First-principles data

orthorhombic calcium metaplumbate (010) surface, top layer O, then Pb, from the bulk band edges by HSE06 -> conduction band minimum below the vacuum level 4.99 eV
ZrTi2Ni3Si3 (space group P3m1), +1.5% biaxial strain in the (0001) plane by r2SCAN -> lattice parameter a 4.033 angstrom, unit cell dimension c 9.692 angstrom, density 5.440 g/cm3, average distance from each atom to its closest neighbor 2.389 angstrom, minimum distance from Zr to its nearest neighbors 2.492 angstrom, largest Zr–ligand distance in the first coordination shell 2.521 angstrom
orthorhombic Mg6Au5As (space group Immm, orthorhombic) by r2SCAN -> N_5d(EF) of Au in states/(eV·Au atom) 0.047, N_4s(EF) of As in states/(eV·As atom) 0.037, N_4p(EF) of As in states/(eV·As atom) 0.40
MgGeTeO6 (space group P-31c) by HSE06 -> calculated direct band gap 4.83 eV, calculated band gap in the presence of spin-orbit coupling 4.73 eV, calculated lowest direct energy gap with spin–orbit effects 4.83 eV
tetragonal LaYO2I2 (space group P4mm, tetragonal) by r²SCAN+rVV10 -> minimum Y–O interatomic distance 2.27 angstrom, minimum La–O interatomic distance 2.37 angstrom, minimum Y–I interatomic distance 3.41 angstrom, minimum La–I interatomic distance 3.43 angstrom
trigonal SrMoF6 (space group P312, trigonal) by HSE06 -> V/N 17.3 Å^3/atom
monoclinic Y6Te2S (space group C2/m, monoclinic) by r²SCAN+rVV10 -> number of electrons in occupied 3p states per S atom 4.5, centre of gravity of the occupied S 3p states with respect to the Fermi energy -5.43 eV
monoclinic Cu2In2SeS3 (space group C2, monoclinic) by r²SCAN with spin–orbit coupling (remark: The undoped crystal's own electrons and holes change the coefficient by 10 μV/K or more up to 10¹⁹ per cm³ at 600 K and up to 10²⁰ at 900 K, and the second set's often at heavier doping and lower temperature too. Those values, of which some even have their sign reversed, hang on the gap, and on giving electrons and holes the same relaxation time. r2SCAN usually makes a gap too narrow. HSE06 gives these bands a gap of 1.09 eV) -> undoped thermopower S at 300 K with relaxation time inversely proportional to the DOS -434 μV K⁻¹, undoped thermopower S at 600 K with relaxation time inversely proportional to the DOS -192 μV K⁻¹, undoped thermopower S at 900 K with relaxation time inversely proportional to the DOS -123 μV K⁻¹